| Crystal | Symmetry | Method | Result |
|---|---|---|---|
| Ba2NiPdZn6 | Fm-3m | DFT (r2SCAN) | unscreened free-electron (Drude) plasma energy 2.89 eV; lowest plasmon energy ħω_pl 10.56 eV; solar absorptance of an opaque sample 51 %; T_vis of a 10 nm film 20 %; average imaginary part of the interband relative permittivity (800–2500 nm) 16 |
| Ti8RhPd3 | No. 123 | DFT (r2SCAN) | unscreened free-electron (Drude) plasma energy 3.92 eV; minimum Drude plasma frequency over polarization directions 2.66 eV; lowest plasmon energy ħω_pl 11.14 eV; localized surface plasmon resonance quality factor −ε1/ε2 at 633 nm 0.14; solar absorptance of an opaque sample 39 %; T_vis of a 10 nm film 18 % |
| Mg5RhAu2In2 | P4/mbm | DFT (r2SCAN) | unscreened free-electron (Drude) plasma energy 5.77 eV; lowest plasmon energy ħω_pl 10.25 eV; localized surface plasmon resonance quality factor −ε1/ε2 at 633 nm 1.0; solar absorptance of an opaque sample 21 %; T_vis of a 10 nm film 23 %; spectral width of the indefinite-permittivity range 0.00 eV |
| Sc2MgZn2 | No. 127 | DFT (r2SCAN) | unscreened free-electron (Drude) plasma energy 3.53 eV; minimum Drude plasma frequency over polarization directions 2.68 eV; lowest plasmon energy ħω_pl 3.38 eV; transparency bandwidth above the plasmon resonance 0.00 eV; localized surface plasmon resonance quality factor −ε1/ε2 at 633 nm 0.23; solar absorptance of an opaque sample 37 % |
| LaCuZn3 | No. 63 | DFT (r2SCAN) | unscreened free-electron (Drude) plasma energy 4.10 eV; minimum Drude plasma frequency over polarization directions 3.62 eV; lowest plasmon energy ħω_pl 12.31 eV; localized surface plasmon resonance quality factor −ε1/ε2 at 633 nm 0.59; solar absorptance of an opaque sample 31 %; T_vis of a 10 nm film 30 % |
| YSnGe | No. 63 | DFT (r2SCAN) | unscreened free-electron (Drude) plasma energy 5.25 eV; minimum Drude plasma frequency over polarization directions 3.23 eV; lowest plasmon energy ħω_pl 14.71 eV; localized surface plasmon resonance quality factor −ε1/ε2 at 633 nm 0.11; solar absorptance of an opaque sample 41 %; T_vis of a 10 nm film 28 % |
| MgPt6Al | No. 123 | DFT (r2SCAN) | unscreened free-electron (Drude) plasma energy 5.63 eV; minimum Drude plasma frequency over polarization directions 5.50 eV; lowest plasmon energy ħω_pl 19.13 eV; solar absorptance of an opaque sample 36 %; T_vis of a 10 nm film 13 %; spectral width of the indefinite-permittivity range 0.00 eV |
| Sc6Co2Ge | No. 71 | DFT (r2SCAN) | unscreened free-electron (Drude) plasma energy 1.57 eV; minimum Drude plasma frequency over polarization directions 1.13 eV; lowest plasmon energy ħω_pl 14.16 eV; solar absorptance of an opaque sample 44 %; T_vis of a 10 nm film 22 %; spectral width of the indefinite-permittivity range 0.00 eV |
| LaY2Pd2 | No. 127 | DFT (r2SCAN) | unscreened free-electron (Drude) plasma energy 2.86 eV; minimum Drude plasma frequency over polarization directions 2.66 eV; lowest plasmon energy ħω_pl 10.60 eV; localized surface plasmon resonance quality factor −ε1/ε2 at 633 nm 0.32; solar absorptance of an opaque sample 40 %; T_vis of a 10 nm film 29 % |
| marcasite-type NiAs2 | - | DFT (r2SCAN) | unscreened free-electron (Drude) plasma energy 4.14 eV; minimum Drude plasma frequency over polarization directions 3.75 eV; lowest plasmon energy ħω_pl 20.63 eV; solar absorptance of an opaque sample 43 %; T_vis of a 10 nm film 13 %; spectral width of the indefinite-permittivity range 0.00 eV |
| ScPdSn | No. 189 | DFT (r2SCAN) | unscreened free-electron (Drude) plasma energy 3.53 eV; minimum Drude plasma frequency over polarization directions 2.87 eV; lowest plasmon energy ħω_pl 14.39 eV; solar absorptance of an opaque sample 49 %; T_vis of a 10 nm film 27 %; spectral width of the indefinite-permittivity range 0.00 eV |
| Sc3MoB7 | No. 63 | DFT (r2SCAN) | unscreened free-electron (Drude) plasma energy 1.86 eV; minimum Drude plasma frequency over polarization directions 1.57 eV; lowest plasmon energy ħω_pl 20.32 eV; solar absorptance of an opaque sample 51 %; T_vis of a 10 nm film 28 %; spectral width of the indefinite-permittivity range 0.00 eV |
| Y3RhGa5 | No. 189 | DFT (r2SCAN) | unscreened free-electron (Drude) plasma energy 3.09 eV; minimum Drude plasma frequency over polarization directions 2.87 eV; lowest plasmon energy ħω_pl 14.16 eV; solar absorptance of an opaque sample 48 %; T_vis of a 10 nm film 20 %; spectral width of the indefinite-permittivity range 0.00 eV |
| CoRhGa2 | Fm-3m | DFT (r2SCAN) | unscreened free-electron (Drude) plasma energy 4.88 eV; lowest plasmon energy ħω_pl 19.61 eV; localized surface plasmon resonance quality factor −ε1/ε2 at 633 nm 0.23; solar absorptance of an opaque sample 45 %; T_vis of a 10 nm film 27 %; average imaginary part of the interband relative permittivity (800–2500 nm) 17 |
| Ba2GeSi2 | No. 12 | DFT (r2SCAN) | unscreened free-electron (Drude) plasma energy 2.79 eV; minimum Drude plasma frequency over polarization directions 1.84 eV; lowest plasmon energy ħω_pl 11.14 eV; solar absorptance of an opaque sample 54 %; T_vis of a 10 nm film 37 %; spectral width of the indefinite-permittivity range 0.00 eV |
| Ba3Pd4P4 | No. 12 | DFT (r2SCAN) | unscreened free-electron (Drude) plasma energy 3.09 eV; minimum Drude plasma frequency over polarization directions 2.57 eV; lowest plasmon energy ħω_pl 12.31 eV; solar absorptance of an opaque sample 56 %; T_vis of a 10 nm film 54 %; spectral width of the indefinite-permittivity range 0.04 eV |
| Ag2NiO2 | C2/m | DFT (r2SCAN) | unscreened free-electron (Drude) plasma energy 3.43 eV; minimum Drude plasma frequency over polarization directions 2.22 eV; solar absorptance of an opaque sample 56 %; T_vis of a 10 nm film 46 %; spectral width of the indefinite-permittivity range 0.00 eV; average imaginary part of the interband relative permittivity (800–2500 nm) 16 |
| V6PtGa | No. 200 | DFT (r2SCAN) | unscreened free-electron (Drude) plasma energy 2.49 eV; lowest plasmon energy ħω_pl 17.89 eV; localized surface plasmon resonance quality factor −ε1/ε2 at 633 nm 0.19; solar absorptance of an opaque sample 35 %; T_vis of a 10 nm film 14 %; average imaginary part of the interband relative permittivity (800–2500 nm) 57 |
| TiFePdGa | F-43m | DFT (r2SCAN) | unscreened free-electron (Drude) plasma energy 3.08 eV; lowest plasmon energy ħω_pl 14.69 eV; solar absorptance of an opaque sample 45 %; T_vis of a 10 nm film 20 %; average imaginary part of the interband relative permittivity (800–2500 nm) 37 |
| Mg5Rh6In | No. 71 | DFT (r2SCAN) | unscreened free-electron (Drude) plasma energy 6.23 eV; lowest plasmon energy ħω_pl 15.20 eV; localized surface plasmon resonance quality factor −ε1/ε2 at 633 nm 0.34; solar absorptance of an opaque sample 34 %; T_vis of a 10 nm film 33 %; spectral width of the indefinite-permittivity range 0.00 eV |
| EuCu2Ga3 | No. 191 | DFT (r2SCAN) | unscreened free-electron (Drude) plasma energy 4.42 eV; minimum Drude plasma frequency over polarization directions 4.27 eV; lowest plasmon energy ħω_pl 13.70 eV; localized surface plasmon resonance quality factor −ε1/ε2 at 633 nm 0.43; solar absorptance of an opaque sample 36 %; T_vis of a 10 nm film 21 % |
| Ni4InSb | No. 63 | DFT (r2SCAN) | unscreened free-electron (Drude) plasma energy 3.25 eV; minimum Drude plasma frequency over polarization directions 2.67 eV; lowest plasmon energy ħω_pl 15.70 eV; localized surface plasmon resonance quality factor −ε1/ε2 at 633 nm 0.42; solar absorptance of an opaque sample 38 %; T_vis of a 10 nm film 28 % |
| Y3Co2Si7 | No. 65 | DFT (r2SCAN) | unscreened free-electron (Drude) plasma energy 4.10 eV; minimum Drude plasma frequency over polarization directions 2.49 eV; lowest plasmon energy ħω_pl 17.14 eV; solar absorptance of an opaque sample 44 %; T_vis of a 10 nm film 17 %; spectral width of the indefinite-permittivity range 0.00 eV |
| AuIn2 | No. 12 | DFT (r2SCAN) | unscreened free-electron (Drude) plasma energy 6.73 eV; minimum Drude plasma frequency over polarization directions 5.58 eV; lowest plasmon energy ħω_pl 10.92 eV; localized surface plasmon resonance quality factor −ε1/ε2 at 633 nm 0.59; solar absorptance of an opaque sample 25 %; T_vis of a 10 nm film 13 % |